Computed values

We ran r2SCAN on tetragonal BaScSi [P4/nmm] and found that its ρλ along the c-axis is 21.68 10⁻¹⁶ Ω m².

When LaCuN [P4/nmm] is calculated with r2SCAN, the ρλ along the c-axis is 11.11 10⁻¹⁶ Ω m².

When tetragonal WMoPd4 [P4/mmm] is calculated with r2SCAN, the ρλ along the c-axis is 11.27 10⁻¹⁶ Ω m².